Simulation summary

We ran r²SCAN+rVV10 on monoclinic KOsONCl5 [#11] and found that its electrons per atom (filled shells, N 2p) is 2.6, its band centre from the valence band top (filled shells, N 2p) is -7.64 eV, its electrons per atom (filled shells, Cl 3p) is 5.4 and its band centre from the valence band top (filled shells, Cl 3p) is -1.92 eV.
We ran r²SCAN+rVV10 on monoclinic PdV2Te6 [#12] and found that its electrons per atom (filled shells, Pd 4d) is 9.2, its band centre from the Fermi level (filled shells, Pd 4d) is -3.16 eV, its electrons per atom (filled shells, V 3d) is 4.0, its band centre from the Fermi level (filled shells, V 3d) is -1.76 eV, its electrons per atom (filled shells, Te 5s) is 1.9 and its band centre from the Fermi level (filled shells, Te 5s) is -11.46 eV.
We ran DFT-r2SCAN on tetragonal ZrTi3As2 [#107] and found that its electrons per atom (filled shells, As 4p) is 3.8 and its band centre from the Fermi level (filled shells, As 4p) is -4.26 eV.
When Sc4AsS2 [Cmcm] is calculated with DFT-r2SCAN, the electrons per atom (filled shells, S 3p) is 4.7 and the band centre from the Fermi level (filled shells, S 3p) is -5.62 eV.